First-principles data

When CuAgNa2F6 in P2_1/c is calculated with r2SCAN, the E_form is -2.17 eV atom⁻¹. We ran r2SCAN+U on huntite-type CeSc3B4O12 and found that its per-atom electron population of the occupied Ce(5d) states is 1.0, its occupied Ce 5d band center relative to the valence band maximum is -4.96 eV, its per-atom electron population of the occupied Ce(4f) states is 1.2, its occupied Ce 4f band center relative to the valence band maximum is -0.23 eV, its per-atom electron population of the occupied Sc(3d) states is 1.1 and its occupied Sc 3d band center relative to the valence band maximum is -5.10 eV. We ran r2SCAN on Rh3YAs2 in C2/m and found that its average Bader volume of Y is 14.8 Å^3, its average Bader volume of Rh is 17.3 Å^3 and its average Bader volume of As is 16.7 Å^3. When MnCrTi3P6O24 in P1 is calculated with HSE06, the calculated smallest valence-to-conduction band separation at the same k-point is 1.66 eV. We ran r2SCAN+rVV10 on the (0001) surface of PbO2 in P-3m1 and found that its surface energy is 0.19 J/m². When AuPd14Ge in Amm2 is calculated with r2SCAN, the resistivity–mean free path product along the worst axis is 17.6 ×10⁻¹⁶ Ω m² and the current spin polarisation P is 4 %. When CuNiTe in F-43m (at 15 GPa) is calculated with r2SCAN, the lowest zone-center optical phonon frequency (negative if imaginary) is 158.2 cm⁻¹. We ran r2SCAN on AlZn3Ba2 in Cm and found that its unscreened intraband plasma energy is 3.13 eV, its lowest unscreened intraband plasma energy over electric-field directions is 2.44 eV, its lowest plasmon energy is 9.88 eV, its plasmonic figure of merit −ε′/ε″ at 633 nm is 0.20, its solar absorptance of an opaque sample is 43 % and its fraction of daylight transmitted by a 10-nm-thick film is 34 %.